[r2SCAN+rVV10] AlGa2Te3 (C2/m): E above hull = 0.0 meV per atom, cohesive energy = 3.32 eV per atom, volumetric mass density = 4.92 g cm⁻³, formation enthalpy with spin-orbit coupling = -0.424 eV per atom